First-principles data

| crystal | space group | functional | result |
|---|---|---|---|
| Mg$_{4}$NbS$_{4}$O | No. 8 | HSE06 | volume 16.0 Å³ per atom |
| Fr2CuI4 | P21/m | r²SCAN+rVV10 | energy above hull 11 meV/atom; density 5.50 g/cm³; formation energy with spin-orbit coupling -1.065 eV/atom |
| Ca$_{6}$GaN$_{5}$ | No. 193 | r²SCAN | electronic permittivity 5.12; ionic permittivity 9.15; refractive index 2.26; birefringence 0.118; reflectance below the gap 0.150; electronic polarisability 28.7 Å³ per formula unit |
| La$_{5}$CuZn$_{4}$ | No. 123 | r²SCAN | mean Bader charge (La) 1.13 e; mean Bader charge (Cu) -1.24 e; mean Bader charge (Zn) -1.11 e |